First-principles data

* Y-Cu-Zn compound Y5CuZn4 (space group P4/mmm): DFT-r2SCAN volume of the conventional unit cell (Z = 1) 222.7 Å³, volume per atom 22.27 Å³
* BaCuCrSe3 (space group Cmcm): DFT-r2SCAN volume of the conventional unit cell 547.2 Å³, number of atoms in the cell 24
* Ho8Cr7O32N (space group I222): r2SCAN+U volume of the conventional unit cell (Z = 2) 1216 Å³
* In2PAs (space group F-43m): GFN1-xTB (tight binding) volume of the conventional unit cell 1743 Å³, number of formula units Z 16
* CsMnO3 (cesium manganese oxide) (space group Pbcm): DFT-r2SCAN volume of the conventional unit cell (Z = 4) 377.8 Å³, volume per atom 18.89 Å³
* MoFr2OCl5 (space group I4mm): HISS volume of the conventional unit cell (18 atoms) 581.1 Å³, volume per atom 32.28 Å³
* K2Mg2O3 (potassium magnesium oxide) (space group P21/c): r2SCAN+rVV10 volume of the conventional unit cell 207.6 Å³, number of formula units Z 2
* LiHgBiF6 (lithium mercury bismuth fluoride) (space group P3): PET-OMat-S (machine-learned potential) volume of the conventional unit cell 116.6 Å³, number of formula units Z 1
* BaSeS (space group Cc): DFT (LDA) volume of the conventional unit cell 351.3 Å³, number of formula units Z 4
* MgCd2Ni2O5 (space group Cm): DFT-HSE06 volume of the conventional unit cell (20 atoms) 250.9 Å³
* Zn6SSe2Te3 (space group Pm): DFT-PBEsol volume of the conventional unit cell 293.6 Å³, number of atoms in the cell 12, volume per atom 24.47 Å³
* HgCdSTe (space group P3m1): Stillinger-Weber (force field) volume of the conventional unit cell (4 atoms) 116.5 Å³
* MoReSi4 (molybdenum rhenium silicide) (space group P4/mmm): DFT-r2SCAN volume of the conventional unit cell 79.08 Å³, number of atoms in the cell 6
* Y-Pt-Cu compound YPt3Cu2 (space group P6/mmm): DFT-r2SCAN volume of the conventional unit cell (6 atoms) 100.3 Å³, volume per atom 16.72 Å³
* CuCNO (space group P63mc): DFT-PBEsol volume of the conventional unit cell 95.28 Å³, number of formula units Z 2
* LaReN2 (lanthanum rhenium nitride) (space group I-42d): DFT-r2SCAN volume of the conventional unit cell 233.0 Å³, number of formula units Z 4, volume per atom 14.56 Å³
* Pb4Ga4GeS12 (space group P-421c): revPBE+D3 volume of the conventional unit cell 950.9 Å³, number of formula units Z 2
* MoPt3 (space group P63/mmc): EAM (force field) volume of the conventional unit cell (8 atoms) 124.4 Å³
* α-Ti: DFT-r2SCAN volume of the conventional unit cell (2 atoms) 34.56 Å³, volume per atom 17.28 Å³
* rocksalt GaTe (space group Fm-3m): DFT-PBEsol volume of the conventional unit cell 194.9 Å³, number of atoms in the cell 8
* Cs2InCrCl6 (cesium indium chromium chloride) (space group Fm-3m): DFT-HSE06 (remark: not the ground state) volume of the conventional unit cell (Z = 4) 1255 Å³, volume per atom 31.38 Å³
* Fe2CoNiB2 (iron cobalt nickel boride) (space group Fmm2): DFT (LDA) volume of the conventional unit cell (Z = 4) 197.5 Å³
* MgPbGeSnSe4 (space group Imma): PET-OMat-S (machine-learned potential) volume of the conventional unit cell (Z = 4) 824.4 Å³
* CsH2SbO4 (space group P21): DFT-PBE volume of the conventional unit cell (16 atoms) 297.1 Å³
* Ru-Co-Al compound RuCoAl2 (space group P4/mmm): DFT (LDA) volume of the conventional unit cell 48.14 Å³, number of formula units Z 1
* NaLi5F6 (sodium lithium fluoride) (space group C2/m): DFT-r2SCAN volume of the conventional unit cell 209.0 Å³, number of atoms in the cell 24
* VPd5As (vanadium palladium arsenide) (space group P4/mmm): DFT-HSE06 (remark: doubtful: the cell isn't fully relaxed) volume of the conventional unit cell (Z = 1) 108.3 Å³
* TiSi5N8 (space group I-4): DFT-PBE volume of the conventional unit cell 287.6 Å³, number of atoms in the cell 28
* Fe2P (iron phosphide) (space group Pnma): DFT-PBEsol volume of the conventional unit cell 125.4 Å³, number of formula units Z 4, volume per atom 10.45 Å³
* Na3TaS4 (sodium tantalum sulfide) (space group I-42m): SevenNet-0 (machine-learned potential) volume of the conventional unit cell (16 atoms) 461.3 Å³
* SnGe3I8 (space group R-3m): r2SCAN+rVV10 volume of the conventional unit cell (hexagonal axes) 1336 Å³, number of formula units Z 3
* Al3AsSb2 (space group Imm2): PET-OMAD-S (machine-learned potential) volume of the conventional unit cell 322.7 Å³, number of formula units Z 2